{"formula": "tetragonal strontium zincate", "sg": "P4/mmm", "xc": "r²SCAN", "unit-cell volume [Å³]": 55.07, "number of atoms in the cell": 4, "volume per atom [Å³]": 13.77}